First-principles data

| compound | symmetry | system | method | S (n-type, 10²¹ cm⁻³, 600 K, constant τ) [μV/K] | Seebeck coefficient at 600 K and a hole concentration of 10²¹ cm⁻³ in the constant relaxation time approximation [μV/K] |
|---|---|---|---|---|---|
| ThMgH6 | R-3m, No. 166 | temperature: 600, doping: 21 | a constant relaxation time in r²SCAN with spin-orbit coupling | -127 | 209 |